First-principles data

Crystal	Space group	Theory	Curie–Weiss temperature [K]
TcLi₄O₄	P1̄	DFT (r2SCAN)	-950
SrV(PO4)2	P-1	r2SCAN+U	-0.89
InMnNaBr₄	P2₁/m	r2SCAN+U+rVV10	-7.1
C₂₀H₂₀MnN₆O₁₀	P1̄	r2SCAN+rVV10	0.29
CuNa₄O₃	Cc	r2SCAN+U	2.6
MnRbCsF₆	F4̄3m	r2SCAN+U	-0.81
potassium tetrachloroferrate(III)	Pnna	r2SCAN+U+rVV10	-19
VBF₅	C2/c	r2SCAN+U	-8.7
Na2Cu3Ge4O12	P-1	r2SCAN+U	-68
Co₆MoV	P6̄m2	DFT (r2SCAN)	-646
AlAuTi₄C₂	P6̄m2	DFT (r2SCAN)	25
Tl3CrF6	P21/c	r2SCAN+U	0.21
IrEuGe₂	Cmcm	r2SCAN+U	-36
CaCrP₂O₈	C2/m	r2SCAN+U	24
CrK₂FrO₄	I4̄2m	r2SCAN+U	-0.89
FeCaTlBr₅	C2/c	r2SCAN+U+rVV10	-2.0